Crystal	Space group	Functional	Volume of the conventional unit cell [Å³]	Number of atoms in the cell
BaPbGaTaO6	F-43m	r2SCAN	513.6	40